Computed values

chalcopyrite ZnSiAs2 (space group I-42d) (temperature: 600, bands: hse06, doping: 20) was studied in Boltzmann transport at a constant relaxation time (r2SCAN's bands fitted to HSE06's, with spin-orbit coupling), where its S (p-type, 10²⁰ cm⁻³, 600 K, constant τ) equals 191 μV K⁻¹, its conductivity effective mass at a hole concentration of 10²⁰ cm⁻³ and 600 K equals 0.48 m_e, its N_v*K* for holes (p = 10²⁰ cm⁻³, T = 600 K) equals 2.8, its maximum p-type power factor at 600 K (τ = 10 fs) equals 30.2 μW/(cm K²), its (S²σ)_max for hole doping along the highest-PF axis (CRTA, τ = 10 fs, T = 600 K) equals 34.0 μW/(cm K²) and its best-to-worst-axis S²σ ratio at 600 K, at the hole concentration that maximizes the best-axis S²σ equals 1.2.